{"formula": "Ag4Au2Bi3", "sg": "C2/m", "xc": "DFT (r2SCAN)", "Bi 6p orbital occupancy per atom": 3.4, "EF-referenced center of mass of the occupied Bi 6p partial DOS [eV]": -3.16}